DFT results

r2SCAN meta-GGA gives SrZrPt₂Ga₂ [P3̄m1] a resistivity times mean free path along worst axis of 21.1 ×10⁻¹⁶ Ω m².